Al3C3Sc [P63/mmc], carbon vacancy (V_C), defect at 4f (1/3, 2/3, 0.09), optimal synthesis conditions for its formation
functional: r²SCAN with HSE06 band edges
remark: further charges may be stable
formation energy ΔE_f with the Fermi level at the center of the bandgap: 0.75 eV

Hf4N3 [I4/mmm]
functional: hybrid DFT (HSE06)
remark: doubtful: it includes the strain energy of another functional's geometry
formation energy from the elements: -1.5 eV per atom

MgPdF6 [P-31c], electrons
functional: r²SCAN + spin-orbit coupling
(PF/τ)_max (300 K): 23 ×10¹⁰ W/(m K² s)
(PF/τ)_max (600 K): 29 ×10¹⁰ W/(m K² s)
(PF/τ)_max (900 K): 27 ×10¹⁰ W/(m K² s)

Ag2GeSe4Zn [I-4]
functional: hybrid DFT (HSE06)
calculated electronic band gap: 1.3 eV

Pm-3m NbIr3(100)/P63/m Si3N4(10-10)
functional: r²SCAN+rVV10
shortest interfacial contact distance: 2.10 Å
interfacial dipole shift: -0.259 eV

Mg8PtGe2 [C2/m]
functional: DFT (r2SCAN)
average interband ε₂ between 800 and 2500 nm: 34

Hf2N2S [P-3m1], +1.5% uniaxial strain parallel to [0001]
functional: PBE0
calculated electronic band gap: 2.4 eV

Mo2GaC [P-6m2], +2.25% shear strain between [1-100] and [11-20]
functional: MS0
remark: doubtful: the average over energy may be far from the value at the Fermi level itself, and can even change the other way
electronic density of states near the Fermi level (within about 0.2 eV): 0.539 states/eV per atom

ZnNi2Ga [Fm-3m]
functional: hybrid DFT (HSE06)
wavenumber of the lowest-lying optical phonon at the Brillouin zone centre (negative if imaginary): 162.4 1/cm

CoGaO6W [P42nm]
functional: r²SCAN+U
second-order elastic constant C11: 316 GPa
second-order elastic constant C12: 217 GPa
second-order elastic constant C13: 158 GPa
second-order elastic constant C33: 492 GPa
second-order elastic constant C44: 129 GPa
second-order elastic constant C66: 225 GPa

MgAgAu2Zn [P21/m]
functional: DFT (r2SCAN)
second-order elastic constant C11: 130 GPa
second-order elastic constant C12: 98.7 GPa
second-order elastic constant C13: 77.9 GPa
second-order elastic constant C22: 135 GPa
second-order elastic constant C23: 75.4 GPa
second-order elastic constant C33: 164 GPa

Ge4Nb3Ti3 [Amm2]
functional: DFT (PBEsol)
formation energy from the elements: -0.7 eV per atom

HfRh4Zn3 [R-3m]
functional: DFT (r2SCAN)
5d-projected electron count per Hf site in the occupied bands: 3.0
occupied Hf 5d band center relative to the Fermi level: -3.22 eV
4d-projected electron count per Rh site in the occupied bands: 8.6
occupied Rh 4d band center relative to the Fermi level: -2.36 eV
3d-projected electron count per Zn site in the occupied bands: 10
occupied Zn 3d band center relative to the Fermi level: -6.92 eV

AlCr5Nb6 [Immm]
functional: DFT (r2SCAN)
remark: metallic, and in good metals electrons carry most of the heat
longitudinal sound velocity v_L: 5.54 km/s
v_t: 2.78 km/s
Debye-averaged speed of sound: 3.12 km/s
Debye temperature θ_D: 376 K
lower limit of lattice thermal conductivity: 1.0 W/m·K

CoF4Li [P21/c]
functional: hybrid DFT (HSE06)
calculated electronic band gap: 4.4 eV

NTi3V3 [Fd-3m]
functional: DFT (r2SCAN)
Ti-site V_zz: -3.35 ×10²¹ V/m²
quadrupole asymmetry parameter for titanium: 0.41
Ti NQCC (absolute value): 20.0 MHz
highest NQR transition frequency for Ti: 4.22 MHz
N-site V_zz: 0.19 ×10²¹ V/m²
quadrupole asymmetry parameter for nitrogen: 0.00